Task: estimate the r2SCAN result for cubic PuBaO3 (remark: the crystal is unstable).
Answer: exothermicity of the reaction with Mg(s) 1.84 eV per Mg atom